{"compound": "Ru6Pd5Ni", "space_group": "#71", "method": "GGA-PBEsol", "unit cell volume (24 atoms) [Å³]": 326.3}
{"compound": "CsAsCl6", "space_group": "#166", "method": "PET-MAD-S 1.6 (machine-learned potential)", "unit cell volume (hexagonal axes, 24 atoms) [Å³]": 739.4, "volume per atom [Å³]": 30.81}
{"compound": "B2 MgSc", "method": "WC", "unit-cell volume [Å³]": 45.59, "number of formula units Z": 1}
{"compound": "GaAlNP", "space_group": "#160", "method": "MACE-MPA-0 (machine-learned potential)", "cell volume V (hexagonal axes, Z = 3) [Å³]": 190.7}
{"compound": "CoAl (cobalt aluminide)", "space_group": "#187", "method": "GGA-PBEsol", "unit-cell volume (Z = 1) [Å³]": 23.78}
{"compound": "Li4MnSnW2O12", "space_group": "#1", "method": "r²SCAN+U", "unit cell volume (Z = 1) [Å³]": 199.0, "volume per atom [Å³]": 9.950}
{"compound": "AgSbTe", "space_group": "#15", "method": "PET-OMat-S (machine-learned potential)", "volume of the unit cell (24 atoms) [Å³]": 710.8}
{"compound": "Zn2SiO4 (zinc silicate)", "space_group": "#121", "method": "AM05+U", "volume of the unit cell (14 atoms) [Å³]": 162.0}
{"compound": "D022 tantalum trialuminide", "space_group": "#139", "method": "r²SCAN", "cell volume [Å³]": 124.8, "number of atoms in the cell": 8, "volume per atom [Å³]": 15.60}
{"compound": "gamma-bismuth triborate", "method": "r²SCAN", "unit cell volume (40 atoms) [Å³]": 366.0}
{"compound": "TaVRu2", "space_group": "P4/mmm", "method": "MACE-MPA-0 (machine-learned potential)", "unit-cell volume (Z = 1) [Å³]": 59.63, "volume per atom [Å³]": 14.91}
{"compound": "Ti2Si", "space_group": "P63/mmc", "method": "LDA", "cell volume [Å³]": 85.62, "number of atoms in the cell": 6, "volume per atom [Å³]": 14.27}
{"compound": "BaGeN", "space_group": "#166", "method": "LDA", "unit cell volume (hexagonal axes) [Å³]": 417.8, "number of atoms in the cell": 18}
{"compound": "Mo7W", "space_group": "#229", "method": "EAM (force field)", "cell volume V [Å³]": 251.0, "number of formula units Z": 2, "volume per atom [Å³]": 15.69}
{"compound": "K3NbBr2Cl6", "space_group": "#12", "method": "r²SCAN+rVV10", "unit cell volume [Å³]": 758.9, "number of atoms in the cell": 24}
{"compound": "WAlO4", "space_group": "#14", "method": "GGA-PBEsol", "conventional cell volume (12 atoms) [Å³]": 121.3}
{"compound": "BaPd", "space_group": "#221", "method": "GGA-PBE", "volume of the conventional unit cell [Å³]": 59.18, "number of formula units Z": 1}
{"compound": "AcAgOSe", "space_group": "#129", "method": "r²SCAN", "volume of the unit cell (8 atoms) [Å³]": 171.1}
{"compound": "HfRu2Si2", "space_group": "I4/mmm", "method": "HSE", "unit cell volume [Å³]": 152.0, "number of atoms in the cell": 10, "volume per atom [Å³]": 15.20}
{"compound": "NiSnSb2", "space_group": "#156", "method": "GGA-PBEsol", "unit cell volume [Å³]": 109.7, "number of atoms in the cell": 4, "volume per atom [Å³]": 27.42}
{"compound": "Sc3GaO6", "space_group": "#146", "method": "GGA-PBEsol", "cell volume V (hexagonal axes) [Å³]": 353.6, "number of formula units Z": 3}
{"compound": "Sr4GeSe2", "space_group": "I-42d", "method": "r²SCAN", "volume of the conventional unit cell [Å³]": 873.6, "number of atoms in the cell": 28}
{"compound": "Ta2CrRu", "space_group": "#123", "method": "SCAN", "cell volume V [Å³]": 59.53, "number of formula units Z": 1}
{"compound": "NaTbP2S6", "space_group": "#2", "method": "r²SCAN+rVV10", "volume of the conventional unit cell [Å³]": 441.2, "number of formula units Z": 2}
{"compound": "CoNiZnGe", "space_group": "#119", "method": "r²SCAN", "unit cell volume [Å³]": 93.18, "number of atoms in the cell": 8, "volume per atom [Å³]": 11.65}
{"compound": "Sn2Si3C4Ge", "space_group": "#119", "method": "HSE", "volume of the unit cell [Å³]": 285.3, "number of atoms in the cell": 20}
{"compound": "Ca4Ag3AuP4", "space_group": "Imm2", "method": "HSE", "cell volume V (24 atoms) [Å³]": 503.4}
{"compound": "ScIn3C2S2", "space_group": "#166", "method": "r²SCAN", "unit cell volume (hexagonal axes, 48 atoms) [Å³]": 792.2}
{"compound": "Cu2Cr3HfSe8", "space_group": "#166", "method": "r²SCAN", "volume of the unit cell (hexagonal axes) [Å³]": 876.1, "number of atoms in the cell": 42}
{"compound": "Pb3GeHg2Te6", "space_group": "#65", "method": "MACE-MPA-0 (machine-learned potential)", "volume of the conventional unit cell (24 atoms) [Å³]": 774.5}
{"compound": "Ir5Pt3", "space_group": "#123", "method": "r²SCAN-L", "cell volume V (8 atoms) [Å³]": 119.9, "volume per atom [Å³]": 14.99}
{"compound": "EuNi2Ge2", "space_group": "#139", "method": "r²SCAN", "unit cell volume (10 atoms) [Å³]": 168.7}